When the (130) surface of ZnInGeAs3 [C2221] is calculated with r²SCAN (remark: on (130), with the saddle 0.24 eV below the gas), the r2SCAN E_act for surface dissociation of NH3 (gas-phase initial state) is 0.00 eV.
We ran r²SCAN on the (110) face of half-Heusler BiCoHf (remark: on (110), with the saddle 0.96 eV below the gas) and found that its r2SCAN E_act for surface dissociation of NH3 (gas-phase initial state) is 0.00 eV.
When the (201) face of InSc3S [Pnma] is calculated with r²SCAN (remark: on the In side of (201), with the saddle 0.79 eV below the gas), the r2SCAN E_act for surface dissociation of NH3 (gas-phase initial state) is 0.00 eV.
When the (0001) face of Ti3N2 [P-3m1] is calculated with r²SCAN (remark: on (0001), with the saddle 0.58 eV below the gas), the r2SCAN E_act for surface dissociation of NH3 (gas-phase initial state) is 0.00 eV.